Task: estimate the r2SCAN+rVV10 result for amorphous aluminum barium boron oxide (Al0.55Ba0.35B0.1O1.325) (remark: a learned potential made the glass).
Answer: harmonic heat capacity (100 K) 0.214 J/(g K), harmonic heat capacity (150 K) 0.303 J/(g K), harmonic heat capacity (200 K) 0.375 J/(g K), harmonic heat capacity (250 K) 0.432 J/(g K), harmonic heat capacity (300 K) 0.477 J/(g K) and harmonic heat capacity (400 K) 0.541 J/(g K)

Task: estimate the r2SCAN+rVV10 result for a-SiBON (30.6 at.% Si, 8.1 at.% B, 36.7 at.% O and 24.5 at.% N) (remark: a learned potential made the glass).
Answer: harmonic heat capacity (500 K) 1.01 J/(g K) and harmonic heat capacity (600 K) 1.08 J/(g K)

Q: What does r2SCAN+rVV10 give for amorphous silicon barium oxide (Si0.61Ba0.39O1.61) (remark: a learned potential made the glass)?
A: The harmonic heat capacity (100 K) is 0.217 J/(g K), the harmonic heat capacity (150 K) is 0.299 J/(g K), the harmonic heat capacity (200 K) is 0.364 J/(g K), the harmonic heat capacity (250 K) is 0.416 J/(g K), the harmonic heat capacity (300 K) is 0.458 J/(g K) and the harmonic heat capacity (400 K) is 0.521 J/(g K).

Task: estimate the r2SCAN+rVV10 result for amorphous tantalum hafnium titanium oxide (Ta0.7Hf0.17Ti0.13O2.35) (remark: a learned potential made the glass).
Answer: harmonic heat capacity (500 K) 0.365 J/(g K) and harmonic heat capacity (600 K) 0.378 J/(g K)